Computed values

According to r2SCAN+rVV10, monoclinic LaSe6Y3 in P21/m, No. 11 has a mean electron mass of 0.74 m_e.
According to DFT (r2SCAN), trigonal C3Nb2Zr in P-3m1, No. 164 has an energy of formation of -0.78 eV/atom.
At the SOGGA level, tetragonal AgNiZn2 in P4/mmm, No. 123 (cell parameters taken from RhNiZn2) shows a net moment of 0.00 μB/atom.
According to r2SCAN+U shifted to the HSE06 gap, cubic MoNbO6Ra2 in Fm-3m, No. 225 has a refractive index at long wavelengths of 2.44, an electronic permittivity of 5.97, a refractive index at 589 nm of 2.76, an onset of direct absorption at 1 per μm of 2.56 eV, a theoretical onset above band gap of 1.18 eV and an onset of direct absorption at 10 per μm of 2.66 eV.
At the DFT (r2SCAN) level, orthorhombic GeLa4Ni3 in Pmm2, No. 25 (remark: metallic, and in good metals electrons carry most of the heat) shows a bulk over shear modulus of 3.61, a longitudinal sound speed of 3.39 km/s, a transverse sound speed of 1.53 km/s, a mean sound speed of 1.72 km/s, a Debye temperature of 178 K and a minimum lattice thermal conductivity of 0.44 W/(m K).
At the DFT (r2SCAN) level, MgNiPdZn in I-4m2 shows a field gradient Vzz (Zn) of -1.65 ×10²¹ V/m², a field gradient's asymmetry (Zn) of 0.00, a quadrupole coupling size (Zn) of 4.88 MHz and a highest NQR line (Zn) of 1.46 MHz.
At the MVS level, HfTiInGa in P4mm shows a density of states within about 0.4 eV of the Fermi level of 0.653 states/eV per atom.
At the DFT (r2SCAN) level, monoclinic Fe3MnTe4 in Cm, No. 8 shows a volume of 27.1 Å³/atom.
According to r2SCAN+rVV10, a random alloy of Pb0.743Sn0.257Te in Fm-3m has a volume of 33.6 Å³/atom.
According to DFT (r2SCAN), orthorhombic Ir3MnV2 in Cmmm, No. 65 has a mean Bader basin volume (V) of 9.0 Å³, a mean Bader basin volume (Mn) of 9.8 Å³ and a mean Bader basin volume (Ir) of 18.1 Å³.
At the hybrid DFT (HSE06) level, the V_Cd defect in rhombohedral Cd5S4Se in R3m, No. 160 (crystallographic site 3a located at 0, 0, 0) (remark: further charges may be stable) shows a transition level above valence band (+2/0) of 0.37 eV, a transition level below conduction band (+2/0) of 1.34 eV, a transition level above valence band (0/-1) of 0.75 eV, a transition level below conduction band (0/-1) of 0.97 eV, a transition level above valence band (-1/-2) of 1.00 eV and a transition level below conduction band (-1/-2) of 0.72 eV.
At the r2SCAN+rVV10 level, rock-salt NaI(100)/rock-salt MgO(100) shows a work of separation of 0.28 J/m², a shortest distance across of 2.55 Å and an interface dipole of 0.23 eV.
At the rev-vdW-DF2 level, orthorhombic Mo2ReTe8V in Imm2, No. 44 (remark: doubtful: two programs disagree under rev-vdW-DF2) shows a hole mass (harmonic mean over directions) of 2.014 m_e.
According to DFT (PBEsol), RuCu3Ga5 in I-4m2 (on the lattice of RuCu3Al5) has a density of states within about 0.2 eV of the Fermi level of 0.461 states/eV per atom.
According to r2SCAN+rVV10, PbF4 in I4/mmm has a gap slope with pressure of -5.3 meV/GPa, a theoretical gap slope with log volume of 0.19 eV, a theoretical least direct gap slope with log volume of 0.97 eV and a hydrostatic bulk modulus of 34.8 GPa.
According to r2SCAN+U, rhombohedral Mn2Ni3O24P6V in R3, No. 146 has a net moment of 0.36 μB/atom.
According to DFT (r2SCAN), hexagonal Sb4Zr5 in P63/mcm, No. 193 has a shear modulus of 50.9 GPa, a Young's modulus of 133 GPa, a Poisson ratio of 0.30, a density of 7.82 g/cm³, a hydrostatic bulk modulus of 113 GPa and a universal anisotropy index of 0.20.
At the DFT (r2SCAN) level, tetragonal Ge2LaPdRh in P4/nmm, No. 129 shows a plasma frequency of 4.10 eV, a rms Fermi velocity of 5.52 ×10⁵ m/s, a resistivity times mean free path of 16.7 ×10⁻¹⁶ Ω m², a lowest plasma frequency of 2.03 eV, a highest plasma frequency of 4.81 eV and a resistivity times mean free path along best axis of 12.1 ×10⁻¹⁶ Ω m².
According to hybrid DFT (HSE06), S on O's site in amorphous ZrO2 (mean over sites) (remark: this method failed its lab check; a learned potential made the glass) has an effective correlation energy U (charge +1) of -1.29 eV and an effective correlation energy U (charge 0) of 2.67 eV.
According to DFT (r2SCAN), orthorhombic La2O5Zr in Pnma, No. 62 has a shear modulus of 62 GPa and a Young's modulus of 163 GPa.
At the DFT (PBEsol) level, orthorhombic Ni7Pt in Cmmm, No. 65 (+2.4% biaxial strain parallel to (001)) shows a theoretical band gap of 0.00 eV.
According to BLYP, the Pd_Ni⁰ defect in tetragonal IrNi2PdSi2 in P4mm, No. 99 (24-atom cell, μi = μi(pure element)) (remark: doubtful: it includes the strain energy of another functional's geometry) has a defect formation energy of 1.13 eV.
At the DFT-LDA level, cubic Be6CdHgSe8 in F-43m, No. 216 shows a volume of 19.0 Å³/atom.
At the DFT (PBEsol) level, hexagonal Al9BaMn2 in P6/mmm, No. 191 shows an energy of formation of -0.23 eV/atom.
According to HSE06 + spin-orbit coupling, electrons in AgInF4 in P21/c has a highest power factor over relaxation time (300 K) of 2.9 ×10¹⁰ W/(m K² s), a highest power factor over relaxation time (600 K) of 8.1 ×10¹⁰ W/(m K² s) and a highest power factor over relaxation time (900 K) of 15 ×10¹⁰ W/(m K² s).
According to hybrid DFT (HSE06), PtMn in P4/mmm (+0.8% uniaxial strain along [001]) (remark: doubtful: the run may have ended in a false, metastable or unconverged electronic or spin state) has a density of states within about 0.4 eV of the Fermi level of 0.252 states/eV per atom, a highest zone-centre vibration of the computed cell of 226.5 cm⁻¹ and a largest spin moment on one atom of 4.413 μB. Measurements on unstrained PtMn (P4/mmm) find an ordered moment of 4.3 μB (for Mn, atomically ordered).
At the HSE12s level, SrIn in Pm-3m shows a bulk modulus of 29 GPa.
At the DFT (r2SCAN) level, alpha-O4SrU shows a mean electronic relative permittivity of 5.635, a long-wavelength refractive index (mean over directions) of 2.374 and a birefringence (extraordinary less ordinary index) of -0.372.
At the DFT (r2SCAN) level, monoclinic CuKPaS4 in P21/m, No. 11 shows a mean Bader basin volume (K) of 21.2 Å³, a mean Bader basin volume (Cu) of 12.4 Å³, a mean Bader basin volume (Pa) of 18.3 Å³ and a mean Bader basin volume (S) of 26.6 Å³.
According to r2SCAN + spin-orbit coupling, monoclinic CoIrZr3 in C2/m, No. 12 has an orbital moments (spins along b, Ir) of 0.003 μB.
According to DFT (r2SCAN), monoclinic Ba2BiO6Ta (+1.5% biaxial strain parallel to (010)) has a mean electron mass of 0.51 m_e.
According to DFT (r2SCAN), rhombohedral Bi2CdO6Tc in R3, No. 146 has an energy above hull of 40 meV/atom, a cohesive energy of 4.26 eV/atom, a density of 8.59 g/cm³ and a formation energy with spin-orbit coupling of -1.275 eV/atom.